First-principles data

| Crystal | Space group | Functional | Largest magnitude of the magnetisation integrated over one Cu-centred atomic sphere [μB] |
|---|---|---|---|
| CuAgTl₂F₈ | No. 2 | DFT-HSE06 | 0.80 |